Computed values

Q: What does r²SCAN give for NiSb on β-Ga2O3(100)?
A: The specific interface energy γ<sub>i</sub> is 1.27 J m-2.

Q: What does r²SCAN give for ZnO(0001) contacted by LaPt<sub>2</sub>?
A: The specific interface energy γ<sub>i</sub> is -1.98 J m-2.

Q: What does r²SCAN give for V2B3 on β-Ga2O3(010)?
A: The specific interface energy γ<sub>i</sub> is 2.30 J m-2.

Q: What does r²SCAN give for InP(110) contacted by Ca?
A: The specific interface energy γ<sub>i</sub> is -3.16 J m-2.